VSb3Se8 (R-3m)
functional: r2SCAN+rVV10
C11: 113 GPa
C12: 32.7 GPa
C13: 12.2 GPa
C33: 32.5 GPa
C44: 10.2 GPa
C14: 3.6 GPa

CaVSi2O6 (C2/c)
functional: r2SCAN+U
C44: 64.7 GPa
C55: 48.1 GPa
C66: 85.2 GPa
C15: 21.4 GPa
C25: 9.2 GPa
C35: 33.7 GPa

Ca2Ag5Zn5 (Pmmm)
functional: r2SCAN
C44: 29.4 GPa
C55: 28.4 GPa
C66: 27.6 GPa

Sc4Zr3O12 (P1)
functional: r2SCAN
C11: 272 GPa
C12: 153 GPa
C13: 156 GPa
C22: 285 GPa
C23: 141 GPa
C33: 284 GPa

Ho2SiO4Se (Pbcm)
functional: r2SCAN
C11: 219 GPa
C12: 83.2 GPa
C13: 59.7 GPa
C22: 244 GPa
C23: 69.2 GPa
C33: 227 GPa

K6PuO6 (R-3)
functional: r2SCAN
C15: -5.4 GPa

Er2Co(SO4)2(TeO3)2 (P-1)
functional: r2SCAN+U
C24: 1.5 GPa
C25: -11.4 GPa
C26: -3.5 GPa
C34: 9.1 GPa
C35: -4.1 GPa
C36: 11.6 GPa

La2Ir2Al3 (C2/m)
functional: r2SCAN
C11: 131 GPa
C12: 87.8 GPa
C13: 67.0 GPa
C22: 178 GPa
C23: 81.3 GPa
C33: 174 GPa

CrMn3Ga2C2 (P3m1)
functional: r2SCAN
C11: 247 GPa
C12: 61.2 GPa
C13: 92.2 GPa
C33: 295 GPa
C44: 100 GPa
C14: 4.9 GPa

johachidolite (CaAlB3O7)
functional: r2SCAN
C44: 128 GPa
C55: 104 GPa
C66: 99.6 GPa

P2Te4O13 (P2_1/c)
functional: r2SCAN+rVV10
C11: 90.3 GPa
C12: 27.3 GPa
C13: 30.0 GPa
C22: 96.6 GPa
C23: 34.5 GPa
C33: 85.9 GPa

Ca3Ga2Al9 (Immm)
functional: r2SCAN
C11: 92.2 GPa
C12: 41.9 GPa
C13: 43.9 GPa
C22: 117 GPa
C23: 34.6 GPa
C33: 91.6 GPa